compound	space group	method	remark	result
Ba3Er4O9	R3	DFT-PBEsol	4f moments left out	magnetic moment 0.00 Bohr magnetons per atom
LaScInN₃	I4mm, No. 107	DFT-PBEsol	-	formation energy -1.02 eV per atom
Ba₂AgFeO₄	P4/mmm, No. 123	DFT-r2SCAN	-	volumetric mass density 6.23 g/cm³; E_coh per atom 4.93 eV per atom
LuBi₂AuO₄	P4/mmm, No. 123	r2SCAN, with polar phonons by Feynman's polaron	-	effective mass of the large electron polaron 0.564 m_0; effective mass of the large hole polaron 0.268 m_0